Calculated properties

silver bismuth chromium oxide (AgBiCr2O8) in I-4 / r²SCAN + spin-orbit coupling (remark: The undoped crystal's own electrons and holes change the coefficient by 10 μV/K or more up to 10¹⁹ per cm³ at 900 K, and the second set's often at heavier doping and lower temperature too. Those values hang on the gap, and on giving electrons and holes the same relaxation time. r2SCAN usually makes a gap too narrow. HSE06 gives these bands a gap of 2.28 eV; The holes are so heavy that they may hop rather than move in bands, which the calculation assumes) / intrinsic carrier concentration at 900 K: 3.7e+17 cm^-3
Fm-3m LaS(100)/P63/m Si3N4(10-10) junction / r²SCAN+rVV10 / minimum distance across the interface d_min: 2.29 Å / interface dipole potential step ΔV: -2.93 eV